First-principles data

compound  space group  system  functional  remark  result
CuAlF6 (copper aluminum fluoride)  P-3  -  HSE06  doubtful  largest spin moment on one atom 1.241 μB
AgZnInSe3 (silver zinc indium selenide)  Cm  at 300 K  r2SCAN+rVV10  -  lattice thermal conductivity 1.4 W/(m K); isotopically pure lattice thermal conductivity 1.4 W/(m K); lattice thermal conductivity in 100 nm grains 1.0 W/(m K); lattice thermal diffusivity 0.91 mm²/s; isochoric heat capacity 1.54 MJ/(m³ K); heat capacity weighted anharmonic linewidth percent of frequency 4.6
LaNaP4O12  P2_1/c  -  r2SCAN  -  electrons per atom (filled shells, O 2p) 5.0; band centre from the valence band top (filled shells, O 2p) -2.52 eV
Sc3BiSeO5  P21/m  -  MACE-MPA-0 (machine-learned potential)  -  bulk modulus 89 GPa
C6H12N5NaO5  P-1  -  r2SCAN+rVV10  -  electron effective mass 9.90 m_e
Sr-Pb compound Sr2Pb3  P4/mbm  -  r2SCAN  -  electrons per atom (filled shells, Pb 6s) 1.7; band centre from the Fermi level (filled shells, Pb 6s) -8.27 eV; electrons per atom (filled shells, Pb 6p) 3.1; band centre from the Fermi level (filled shells, Pb 6p) -1.60 eV
Hf-Ti-Ag compound HfTi2Ag3  P4/mmm  -  r2SCAN  -  formation energy 0.14 eV/atom
In2TeS4  I4/m  -  vdW-DF2  -  computed widest gap near the Fermi level 1.494 eV; computed gap between filled and empty levels 1.494 eV
Ca4PbBi2O2 (calcium lead bismuth oxide)  Pmm2  -  AM05  without LO-TO splitting  highest zone-center phonon 394 cm-1
MnSb2H4F16  P-1  -  r2SCAN+U+rVV10  -  electrons per atom (filled shells, Mn 3d) 5.1; band centre from the valence band top (filled shells, Mn 3d) -1.45 eV; electrons per atom (filled shells, Sb 5s) 0.6; band centre from the valence band top (filled shells, Sb 5s) -9.16 eV; electrons per atom (filled shells, Sb 5p) 0.8; band centre from the valence band top (filled shells, Sb 5p) -5.81 eV
Na4AgPd3O8 (sodium silver palladium oxide)  C2/m  -  r2SCAN  -  energy above hull 39 meV/atom; cohesive energy 3.65 eV/atom; density 5.63 g/cm³
MgZn3S4  I-42m  Zn on Mg's site, in the growth that favours it most  r2SCAN with HSE06 band edges  -  formation energy with Fermi level in mid gap -0.07 eV
SrNi2RhGa4  R-3m  -  r2SCAN  -  formation energy -0.49 eV/atom
Y-Rh-In compound YRh4In3  R-3m  -  r2SCAN  -  interband ε2 (0.5 eV) 38; interband ε2 (0.75 eV) 29; interband ε2 (1 eV) 24; interband ε2 (1.25 eV) 23; interband ε2 (1.5 eV) 23; interband ε2 (2 eV) 17
Zr-Nb-Cr compound ZrNbCr4  F-43m  -  r2SCAN  -  absorption of a small sphere in water (400 to 700 nm) 8.5 μm²/μm³; absorption of a small sphere in water (700 to 1350 nm) 2.3 μm²/μm³
Zr2CuZn6  P-3m1  (10-10) surface, 9.3 Å film  r2SCAN+SOC  -  density of states within about 0.2 eV of the Fermi level 0.588 states/eV per atom